r2SCAN+rVV10 predicts that a cubic zirconia (110) (distorted by relaxation)/cubic titanium carbide (100) junction (remark: it rests on a soft mode; an idealized interface; this method failed its lab check) has an inverse areal capacitance of the interface with ions free to relax of 2.1 m²/F and an EOT increase with ions allowed to relax of 0.7 angstrom.
r2SCAN+rVV10 gives a tetragonal magnesium fluoride (100)/bcc tungsten (110) junction (remark: an idealized interface; this method failed its lab check) an inverse areal capacitance of the interface with ions free to relax of -1.9 m²/F and an EOT increase with ions allowed to relax of -0.7 angstrom.
r2SCAN+rVV10 gives P31c Si3N4(10-10) on Fm-3m Ir(100), which rearranged (remark: an idealized interface; this method failed its lab check) an inverse areal capacitance of the interface with ions free to relax of -1.1 m²/F and an EOT increase with ions allowed to relax of -0.4 angstrom.
r2SCAN+rVV10 gives a rhombohedral aluminum fluoride (11-20)/cubic nickel monoaluminide (110) junction (remark: an idealized interface; this method failed its lab check) an inverse areal capacitance of the interface with ions free to relax of -5.4 m²/F and an EOT increase with ions allowed to relax of -1.9 angstrom.